Calculated properties

film of WSi2 on Si(110), with interfacial S
functional: r2SCAN
interface energy E_int: 1.43 J/m^2

Al6RhLa [P4/mmm]
functional: r2SCAN
G: 56.7 GPa
Young's modulus E: 141 GPa
ν: 0.25
theoretical density: 4.35 g/cc
bulk modulus (K): 93.7 GPa
universal anisotropy index A^U: 0.03

BaZnSiO4 (barium zinc orthosilicate) [P63], (11-20) surface, top layer a half layer of Ba, then O
functional: r2SCAN
surface formation energy: 1.01 J/m^2

BaNiO2 [Cmcm], O vacancy, in the growth that favours it most
functional: r2SCAN with HSE06 band edges
formation energy ΔEf with the Fermi level at the center of the bandgap: 1.20 eV

NiSn2 [Fm-3m]
functional: LDA
remark: doubtful: it includes the strain energy of another functional's geometry
heat of formation: -0.22 eV per atom

VHfSi [Pnma]
functional: r2SCAN
Vzz at the Hf nucleus: 5.99 ×10²¹ V/m²
Hf quadrupolar asymmetry parameter ηQ: 0.50
Hf quadrupolar coupling magnitude: 488 MHz
highest NQR transition frequency for Hf: 102 MHz
Vzz at the V nucleus: -2.33 ×10²¹ V/m²
V quadrupolar asymmetry parameter ηQ: 0.69

Pd2HfMg [Fm-3m]
functional: SCAN
computed band gap: 0.00 eV

La3CO2 [Immm]
functional: r2SCAN
elastic stiffness C44: 48.0 GPa
elastic stiffness C55: 76.2 GPa
elastic stiffness C66: 62.5 GPa